Computed values

[r2SCAN+rVV10] (001) BiGe4Te5 surface (#71), top layer BiTe, then Ge: work function = 4.29 eV
[r2SCAN] (100) Ag8As surface (#139), 13.0 Å thin film: work function = 4.10 eV